Calculated properties

Ca2Ge3Zn6 (P-62m, No. 189)
functional: r2SCAN
unit cell volume: 204.9 Å³
number of formula units Z: 1

EuHf3N5 (Cmcm, No. 63)
functional: r2SCAN
unit cell volume (Z = 4): 460.4 Å³
volume per atom: 12.79 Å³

In2P4SnZn (P-42m, No. 111)
functional: r2SCAN
unit cell volume (8 atoms): 193.2 Å³
volume per atom: 24.15 Å³

CaLa4Ag5 (P4/mmm)
functional: r2SCAN
unit cell volume: 273.0 Å³
number of formula units Z: 1